DFT results

We ran DFT (PBEsol) on Sc₄CBiPb (Cmcm, no. 63) (remark: doubtful: it relaxed to a cell whose proportions differ from the given one's by over 8%) and found that its unit-cell volume (28 atoms) is 591.3 Å³.
We ran DFT (PBEsol) on K3Li2Nb5O15 (P4/mbm) and found that its unit-cell volume is 634.7 Å³ and its number of atoms in the cell is 50.
When BaCeGd11Cu3O24 (P1) is calculated with hybrid DFT (HSE06), the unit-cell volume (40 atoms) is 563.2 Å³.
We ran r2SCAN+rVV10 on B2 TlBr and found that its unit-cell volume is 61.46 Å³, its number of atoms in the cell is 2 and its volume per atom is 30.73 Å³.
When Ga4AsPSb2 (Pm) is calculated with MACE-MPA-0+D3(BJ) (machine-learned potential), the unit-cell volume is 199.3 Å³ and the number of formula units Z is 1.
When alpha-Bi₂O₃ (P2₁/c, no. 14) is calculated with HSEsol, the unit-cell volume is 323.4 Å³, the number of formula units Z is 4 and the volume per atom is 16.17 Å³.
When tetragonal Fe2B (I4/mcm) is calculated with DFT (PBE), the unit-cell volume is 107.9 Å³ and the number of formula units Z is 4.
When GaInAsSb (R3m, no. 160) is calculated with r2SCAN+SOC, the unit-cell volume (hexagonal axes) is 344.1 Å³, the number of formula units Z is 3 and the volume per atom is 28.67 Å³.